Simulation summary

formula  symmetry  system  functional  remark  number of unpaired non-4f electrons (q = +1)  number of unpaired non-4f electrons (q = 0)
ordered Mg$_{0.75}$Cd$_{0.25}$Te  P-43m, no. 215  Nd substitutional on Cd (Nd$_\text{Cd}$)  r²SCAN+rVV10 with HSE06 band edges  further charges may be stable  0.00  1